{"formula": "PdCu2Zn6", "sg": "No. 189", "xc": "r²SCAN", "cell volume (9 atoms) [Å³]": 121.1}
{"formula": "Sr2TiNbO6", "sg": "No. 87", "xc": "MS1", "cell volume (20 atoms) [Å³]": 253.7}